DFT results

A (100) film of AgAl (about 9 Å thick ({110} on the underlying cubic axes)) was studied in PBEsol, where its calculated band gap Eg equals 0.00 eV.